DFT results

formula  space group  method  result
InRuF6  C2/m  r2SCAN+rVV10  C11 157 GPa; C12 3.9 GPa; C13 107 GPa; C22 53.7 GPa; C23 12.8 GPa; C33 158 GPa
Rb₂Hg₇  #164  r²SCAN  C11 22.3 GPa; C12 13.8 GPa; C13 14.1 GPa; C33 24.9 GPa; C44 7.9 GPa; C14 1.9 GPa